Simulation summary

When Na3ScCl6 (P21/c, monoclinic) is calculated with DFT (r2SCAN), the rigidity modulus is 12.5 GPa, the elastic modulus (E) is 32.1 GPa, the ν is 0.28, the mass per unit volume is 2.31 g/cc, the bulk modulus is 24.3 GPa and the universal anisotropy index (5G_V/G_R + K_V/K_R − 6) is 0.48.

When Ca2BiO2(AsO4) (Cmc21, orthorhombic) is calculated with DFT (r2SCAN), the rigidity modulus is 32.3 GPa, the elastic modulus (E) is 84.1 GPa, the ν is 0.30, the mass per unit volume is 5.20 g/cc, the bulk modulus is 66.0 GPa and the universal anisotropy index (5G_V/G_R + K_V/K_R − 6) is 1.3.